Simulation summary

formula  space group  case  method  remark  result
monoclinic ZrO2  P21/c  Co on Zr's site  r2SCAN with HSE06 band edges  -  (2−/−) charge transition level above the VBM 2.37 eV; (2−/−) charge transition level below the CBM 2.84 eV; (3−/2−) charge transition level above the VBM 5.07 eV; (3−/2−) charge transition level below the CBM 0.13 eV
triclinic Sr3Ga4O9  P-1, No. 2  Sr(Ga), Wyckoff position 2i (0.25, 0.75, 0.44)  HSE06  -  (−/0) charge transition level above the VBM 1.98 eV; (−/0) charge transition level below the CBM 2.71 eV
wurtzite AlN  P6_3mc, No. 186  nearest-neighbor V(N)–B(Al) pair  HSE06  B_Al–v_N(-3) can rearrange into a lower defect; B_Al–v_N can rearrange into a lower defect  (3−/−) charge transition level above the VBM 5.51 eV; (3−/−) charge transition level below the CBM 0.09 eV
rhombohedral ordered Mg0.5Zn0.5Se0.5S0.5  R3m, No. 160  Li(Zn)  DD-RSH-CAM  further charges may be stable  (−/0) charge transition level above the VBM 0.64 eV; (−/0) charge transition level below the CBM 3.22 eV
beta-Mg2P2O7  -  Sc(Mg)  HSE06  -  (0/+) charge transition level above the VBM 5.90 eV; (0/+) charge transition level below the CBM 1.59 eV
rhombohedral GeTe  -  B(Te)  HSE06  -  (−/0) charge transition level above the VBM 0.00 eV; (−/0) charge transition level below the CBM 0.73 eV; (2−/−) charge transition level above the VBM 0.00 eV; (2−/−) charge transition level below the CBM 0.73 eV; (3−/2−) charge transition level above the VBM 0.00 eV; (3−/2−) charge transition level below the CBM 0.73 eV
rhombohedral Sr6YAl(BO3)6  R-3, No. 148  N(O), 18f site at (0.03, 0.87, 0.15)  r2SCAN with HSE06 band edges  -  (0/+) charge transition level above the VBM 0.88 eV; (0/+) charge transition level below the CBM 5.94 eV; (−/0) charge transition level above the VBM 2.90 eV; (−/0) charge transition level below the CBM 3.92 eV
tetragonal ordered Mg0.25Zn0.75S  I-42m, No. 121  S(i)  r2SCAN with HSE06 band edges  -  (+/2+) charge transition level above the VBM 0.27 eV; (+/2+) charge transition level below the CBM 3.35 eV; (0/+) charge transition level above the VBM 0.55 eV; (0/+) charge transition level below the CBM 3.07 eV; (2−/0) charge transition level above the VBM 3.36 eV; (2−/0) charge transition level below the CBM 0.25 eV
wurtzite ZnO  P6_3mc, No. 186  nearest-neighbor Na(Zn)–Li(Zn) pair  r2SCAN  -  (2−/−) charge transition level above the VBM 0.45 eV
monoclinic C11H10O3  P2_1, No. 4  V(H), at (0.08, 0.06, 0.48), Wyckoff 2a  HSE06  further charges may be stable  (0/+) charge transition level above the VBM 0.54 eV; (0/+) charge transition level below the CBM 2.11 eV
Rb2Li2SiO4  P-1  O vacancy, site 2i at 0.23 0.21 0.9  r2SCAN with HSE06 band edges  further charges may be stable  (+/2+) charge transition level above the VBM 2.31 eV; (+/2+) charge transition level below the CBM 3.42 eV; (0/+) charge transition level above the VBM 2.98 eV; (0/+) charge transition level below the CBM 2.75 eV
monoclinic FeAsS  P2_1/c, No. 14  H(i)  r2SCAN with HSE06 band edges  -  (0/+) charge transition level above the VBM 1.10 eV; (0/+) charge transition level below the CBM 0.18 eV
alpha-quartz SiO2  P3221  Al on Si's site next to interstitial Na  r2SCAN  -  (0/+) charge transition level above the VBM -0.05 eV
TbBi2O4Br  P4/mmm, No. 123  Fe dopant on a Tb site  HSE06  4f levels left out  (−/0) charge transition level above the VBM 1.76 eV; (−/0) charge transition level below the CBM 0.52 eV
rhombohedral Sc2(CN2)3  R-3c, No. 167  Al(Sc)  DD-RSH-CAM  -  (0/+) charge transition level above the VBM 0.88 eV; (0/+) charge transition level below the CBM 5.10 eV
orthorhombic RuAl2  Fddd, No. 70  H(i)  HSE06  -  (0/+) charge transition level above the VBM 0.58 eV; (0/+) charge transition level below the CBM 0.01 eV
orthorhombic CdBeSe2  Pna2_1, No. 33  Ni(Cd)  r2SCAN with HSE06 band edges  further charges may be stable  (0/+) charge transition level above the VBM 0.18 eV; (0/+) charge transition level below the CBM 2.63 eV; (−/0) charge transition level above the VBM 1.89 eV; (−/0) charge transition level below the CBM 0.92 eV
NiAs-type MgTe  P63/mmc  O on Te's site  r2SCAN+rVV10 with HSE06 band edges  -  (0/+) charge transition level above the VBM 0.13 eV; (0/+) charge transition level below the CBM 1.38 eV
YCuTe2  P3m1  interstitial Y  r2SCAN+rVV10 with HSE06 band edges  further charges may be stable  (2+/3+) charge transition level above the VBM 0.32 eV; (2+/3+) charge transition level below the CBM 0.81 eV
HfSiO4  I41/amd  vacancy of O next to interstitial H  PBE0  the atom fills the vacancy  (+/3+) charge transition level above the VBM 2.60 eV; (−/+) charge transition level above the VBM 5.95 eV
Al4CO4  Cmc21  O vacancy, site 4a at 0 0.2 0.84  r2SCAN with HSE06 band edges  -  (+/2+) charge transition level above the VBM 1.94 eV; (+/2+) charge transition level below the CBM 3.25 eV; (0/+) charge transition level above the VBM 2.27 eV; (0/+) charge transition level below the CBM 2.92 eV; (−/0) charge transition level above the VBM 5.10 eV; (−/0) charge transition level below the CBM 0.09 eV
wurtzite GaN  P6_3mc, No. 186  nearest-neighbor H(i)–In(Ga) pair  HSE06  -  (−/+) charge transition level above the VBM 2.83 eV; (−/+) charge transition level below the CBM 0.37 eV
antifluorite K2Te  -  K(i)  HSE06  -  (0/+) charge transition level above the VBM 2.85 eV; (0/+) charge transition level below the CBM 0.14 eV
GeSeS  P21/c  Cr on Ge's site  r2SCAN+rVV10 with HSE06 band edges  -  (0/+) charge transition level above the VBM 0.31 eV; (0/+) charge transition level below the CBM 2.30 eV; (−/0) charge transition level above the VBM 1.51 eV; (−/0) charge transition level below the CBM 1.10 eV
CuZn2AlS4  I-42m  Cu on Zn's site  r2SCAN with HSE06 band edges  further charges may be stable  (−/0) charge transition level above the VBM 1.09 eV; (−/0) charge transition level below the CBM 1.99 eV
scheelite LuNbO4  I4_1/a, No. 88  Nb(i)  DD-RSH-CAM  -  (4+/5+) charge transition level above the VBM 3.64 eV; (4+/5+) charge transition level below the CBM 2.82 eV; (+/2+) charge transition level above the VBM 4.08 eV; (+/2+) charge transition level below the CBM 2.39 eV; (0/+) charge transition level above the VBM 4.85 eV; (0/+) charge transition level below the CBM 1.62 eV
orthorhombic Si2(CN2)N2  Aea2, No. 41  Mo(i)  r2SCAN with HSE06 band edges  -  (−/0) charge transition level above the VBM 3.73 eV; (−/0) charge transition level below the CBM 2.04 eV; (4−/3−) charge transition level above the VBM 5.52 eV; (4−/3−) charge transition level below the CBM 0.26 eV
tetragonal SrAu2S2  I4_1/amd, No. 141  Sr(Au)  HSE06  -  (0/+) charge transition level above the VBM 2.08 eV; (0/+) charge transition level below the CBM 0.35 eV; (−/0) charge transition level above the VBM 2.37 eV; (−/0) charge transition level below the CBM 0.06 eV
non-crystalline Sc2O3  -  F(i), averaged over sites  r2SCAN  the same calculation in HSE06 failed its lab check; a learned potential made the glass  (−/0) charge transition level above the VBM 0.29 eV
alpha-quartz-type AlPO4  -  F(O), crystallographic site 6c, frac. coords. [0.12, 0.71, 0.27]  HSE06  -  (−/+) charge transition level above the VBM 4.55 eV; (−/+) charge transition level below the CBM 3.16 eV
tetragonal ordered Ba0.5Sr0.5CuSeF  P4mm, No. 99  V(Cu)  HSE06  -  (−/0) charge transition level above the VBM 0.10 eV; (−/0) charge transition level below the CBM 2.43 eV
CsBa2Ta3O10  P4/mmm  F on O's site, site 2h at 0.5 0.5 0.1  r2SCAN with HSE06 band edges  Its formation energy is below zero at every Fermi level, so either the crystal takes up this defect in bulk, or a competing phase that would limit it isn't listed  (0/+) charge transition level above the VBM 3.37 eV; (0/+) charge transition level below the CBM 0.01 eV